Computed values

We ran r²SCAN and HSE06 on Sn4Cu3CaO12 (Im-3, No. 204) and found that its strongest infrared line is 498 cm-1, its strongest infrared line's intensity is 3538 km/mol, its total infrared intensity is 13485 km/mol and its highest polar longitudinal frequency is 728 cm-1.
We ran DD-RSH-CAM on the Li_Mg defect in Mg2TeSe (P3m1, No. 156) (on the 1a site, fractional coordinates 0, 0, 0) (remark: further charges may be stable) and found that its transition level above valence band (+1/0) is 0.11 eV, its transition level below conduction band (+1/0) is 3.27 eV, its transition level above valence band (0/-1) is 0.52 eV and its transition level below conduction band (0/-1) is 2.86 eV.
When Bi6PbTe10 (R-3m, No. 166) is calculated with r²SCAN+rVV10, the electron density of states mass is 0.26 m_e, the effective density of conduction states at 300 K is 3.3e+18 per cm³, the distance to the next conduction band is 0.08 eV, the hole mass is 0.28 m_e, the hole density of states mass is 0.29 m_e and the effective density of valence states at 300 K is 3.8e+18 per cm³.
We ran r²SCAN+rVV10 on P4/mmm FePt (001)/Fd-3m LaRh2 (100), coincidence cell 2 and found that its work of separation is 4.13 J/m², its shortest distance across is 2.56 Å and its contact potential is 0.641 eV.
When ReCrO4 (C2/m, No. 12) is calculated with r²SCAN+U, the elastic constant (C46) is 34.7 GPa.
We ran MVS on ReAg2Cl6 (Fm-3m, No. 225) and found that its hole mass (harmonic mean over directions) is 1.412 m_e, its largest spin moment on one atom is 2.368 μB and its median energy of the optical transitions is 7.968 eV.
When the AlP0.5625Sb0.4375–InP heterointerface (substrate: InP(001)) is calculated with HSE06 + spin-orbit coupling, the hole barrier from the first layer into the second is 0.333 eV, the calculated first layer's gap is 1.300 eV and the calculated second layer's gap is 1.384 eV.
We ran PET-MAD-S 1.6 (machine-learned potential) on the WVTaSi6 (010) surface (Fmm2, No. 42) (11.9 Å thick film) and found that its surface energy is 2.03 J/m2.